Simulation summary

HSE06 + SOC run on KMo₃S₃ (space group #176) finished: a-axis electrical conductivity per relaxation time σ/τ of the undoped material at room temperature = 0.044 ×10¹⁸ per Ω m s, a-axis electrical conductivity per relaxation time σ/τ of the undoped material at 600 K = 0.047 ×10¹⁸ per Ω m s, a-axis electrical conductivity per relaxation time σ/τ of the undoped material at 900 K = 0.052 ×10¹⁸ per Ω m s, intrinsic c-axis conductivity per unit relaxation time (σc/τ) at room temperature = 210 ×10¹⁸ per Ω m s, intrinsic c-axis conductivity per unit relaxation time (σc/τ) at T = 600 K = 250 ×10¹⁸ per Ω m s, intrinsic c-axis conductivity per unit relaxation time (σc/τ) at T = 900 K = 260 ×10¹⁸ per Ω m s
r2SCAN+rVV10 run on cubic CdS(110) covered by hexagonal Be(0001) finished: d_min (film–substrate) = 2.07 Å, potential step due to the interface dipole = 1.08 eV
DFT (r2SCAN) run on V₂Mn₃Si (space group #65) finished: avg. Im ε_inter for λ from 800 to 2500 nm = 25
DFT (r2SCAN) run on Sc11Ni4Al9 (space group Cmmm) finished: formation energy from the elements = -0.57 eV per atom
MACE-MPA-0 (machine-learned potential) run on WMo₃Se₇Te (space group #6), neutral Se on the Mo site (SeMo) (next to 4 Se and 2 Te), 24-atom cell, from the pure elements (remark: doubtful: it includes the strain energy of another functional's geometry) finished: defect formation enthalpy ΔHf = 3.86 eV
r2SCAN+rVV10 run on orthorhombic MgTi₂O₅(001) covered by hexagonal NbAu₂(101̄0) finished: d_min (film–substrate) = 1.93 Å, potential step due to the interface dipole = -0.16 eV
hybrid DFT (HSE06) run on YN (space group #194) finished: theoretical band gap = 0.67 eV; vs experiment: YN (Fm-3m): band gap = 1.5 eV
DFT (r2SCAN) run on Ca₃Rh₇B₂ (space group #166) finished: shear elastic modulus = 57 GPa, modulus of elasticity in tension = 151 GPa
r2SCAN+rVV10 run on RaTeSe₂ (space group #6) finished: plasma frequency = 1.65 eV, RMS Fermi velocity = 7.90 ×10⁵ m/s, electrical resistivity times electron MFP = 158 ×10⁻¹⁶ Ω m², smallest intraband plasma frequency = 0.30 eV, maximum plasma frequency = 2.77 eV, best-axis ρλ = 57.9 ×10⁻¹⁶ Ω m²
DFT (r2SCAN) run on Ho₂NiSn₆ (space group #65) finished: bare Drude plasma energy = 4.55 eV, minimum unscreened ħω_p over polarizations = 2.63 eV, lowest plasmon energy ħω_pl = 14.25 eV, localised surface plasmon Q factor (−ε1/ε2) for 633 nm light = 0.18, solar absorptance of an opaque sample = 38 %, daylight transmittance of a 10 nm film = 21 %
hybrid DFT (HSE06) run on CdCuOS (space group #129), -0.75% biaxial strain in the (100) plane finished: density of states within about 0.2 eV of the Fermi energy = 0.156 states/eV per atom, strain-induced change in total energy = 0.515 meV atom⁻¹, mean biaxial stress (tension positive) = -0.551 GPa
r2SCAN with the coupling to phonons run on Nb₂Te (space group #129) finished: electronic heat capacity coefficient γel (r2SCAN functional) = 13.64 mJ/(mol K²)